Simulation summary

[r²SCAN] CuGa2GeY2 (P-6m2): volume = 20.2 Å³ per atom